1. LiBa4CuO4(CO3)2 (I-42m): HSE calculated band-gap energy 2.69 eV
2. PrPa2O6 (P-3m1): HSE (remark: 4f levels left out) calculated band-gap energy 0.00 eV